monoclinic Hg3Ga4I4 (space group C2/m, No. 12) was studied in r2SCAN+rVV10, where its avg. Bader charge (Hg) equals -0.04 e, its avg. Bader charge (Ga) equals 0.54 e and its avg. Bader charge (I) equals -0.51 e.

Within r2SCAN+rVV10, Ag2In2Te3Se (space group C2) is found to have an occupied Te 5s band center relative to the valence band maximum of -11.19 eV, a Te 5p PDOS per atom integrated over occupied states of 4.5, an occupied Te 5p band center relative to the valence band maximum of -2.57 eV, a Se 4p PDOS per atom integrated over occupied states of 4.7 and an occupied Se 4p band center relative to the valence band maximum of -3.06 eV.

monoclinic Ca2RuP4 (space group P21/c, No. 14) was studied in r2SCAN shifted to the HSE06 gap, where its long-wavelength index of refraction equals 3.59, its electronic contribution to the dielectric constant equals 12.9, its n(589 nm) equals 3.72, its Δn (long-wavelength limit) equals 0.490, its optical anisotropy Δn (589 nm) equals 0.391 and its direct optical absorption onset E_onset at 1 μm⁻¹ equals 1.15 eV.

Mg3Zr2TiN6 (space group C2/m) was studied in r2SCAN + SOC (remark: The undoped crystal's own electrons and holes change the coefficient by 10 μV/K or more up to 10¹⁸ per cm³ at 900 K, and the second set's often at heavier doping and lower temperature too. Those values hang on the gap, and on giving electrons and holes the same relaxation time. r2SCAN usually makes a gap too narrow. HSE06 gives these bands a gap of 1.72 eV), where its undoped electrical conductivity over relaxation time along the best-conducting direction at 600 K equals 0.00025 ×10¹⁸ per Ω m s, its undoped electrical conductivity over relaxation time along the best-conducting direction at 900 K equals 0.018 ×10¹⁸ per Ω m s, its electrical conductivity divided by relaxation time (undoped, second-best conducting axis, 600 K) equals 0.00023 ×10¹⁸ per Ω m s, its electrical conductivity divided by relaxation time (undoped, second-best conducting axis, 900 K) equals 0.016 ×10¹⁸ per Ω m s, its σ/τ (no doping, third principal direction, T = 600 K) equals 0.00017 ×10¹⁸ per Ω m s and its σ/τ (no doping, third principal direction, T = 900 K) equals 0.013 ×10¹⁸ per Ω m s.

Within r2SCAN+U, rhombohedral CaV2O4 (space group R3m, No. 160) is found to have an electron effective mass in the ab plane of 37 m₀ and an effective mass of electrons along the crystallographic c axis of 12 m₀.

monoclinic ScMo2O7F (space group P2/c, No. 13) (at 600 K) was studied in r²SCAN, where its 50% thermal conductivity accumulation frequency at 100 nm grain size equals 106 cm⁻¹ and its 90% thermal conductivity accumulation frequency at 100 nm grain size equals 634 cm⁻¹.

Within r2SCAN+rVV10 with HSE06 band edges, the 1L α-In2Se3 (octahedral In down)/Cu(110) interface (remark: this method failed a lab check: a barrier's change between two contacts, against spectra) is found to have an Ec − EF at the interface of -0.502 eV and an EF − Ev at the interface of 2.04 eV.

triclinic FeCo7Ni2 (space group P-1, No. 2) was studied in r²SCAN, where its Fe 3d partial density of states at the Fermi level per eV per Fe atom equals 0.44, its Co 3d partial density of states at the Fermi level per eV per Co atom equals 0.82 and its Ni 3d partial density of states at the Fermi level per eV per Ni atom equals 0.75.

Within r²SCAN, monoclinic RbPbTaO4 (space group P21/m, No. 11) is found to have an electron DOS mass mde of 3.6 m₀, an effective density of states in the conduction band at 300 K of 1.7e+20 cm⁻³, an energy separation to the next conduction band of 0.32 eV, an effective hole mass of 4.0 m₀, an effective hole mass for density of states calculations of 6.4 m₀ and a hole effective density of states (Nv) at 300 K of 4.1e+20 cm⁻³.

monoclinic Au8ZnGe2 (space group C2/m, No. 12) was studied in r²SCAN, where its Au 5d PDOS per atom integrated over occupied states equals 9.7, its EF-referenced center of mass of the occupied Au 5d partial DOS equals -4.63 eV, its Zn 3d PDOS per atom integrated over occupied states equals 10, its EF-referenced center of mass of the occupied Zn 3d partial DOS equals -7.55 eV, its Ge 4s PDOS per atom integrated over occupied states equals 1.7 and its EF-referenced center of mass of the occupied Ge 4s partial DOS equals -8.48 eV.

hexagonal BaAl(BO3)F2 (space group P63/m, No. 176) was studied in r²SCAN, where its magnitude of CQ(Al) equals 5.50 MHz, its highest ν_NQR(Al) equals 1.65 MHz, its zz component of the B electric-field-gradient tensor in its principal axis system equals 2.56 ×10²¹ V/m², its asymmetry parameter η of the B EFG tensor equals 0.00, its magnitude of CQ(B) equals 2.51 MHz and its highest ν_NQR(B) equals 1.26 MHz.

rhombohedral Ba2Pt6AsP (space group R-3m, No. 166) was studied in r²SCAN, where its As 4p PDOS per atom integrated over occupied states equals 3.7, its EF-referenced center of mass of the occupied As 4p partial DOS equals -4.85 eV, its P 3p PDOS per atom integrated over occupied states equals 3.7 and its EF-referenced center of mass of the occupied P 3p partial DOS equals -5.60 eV.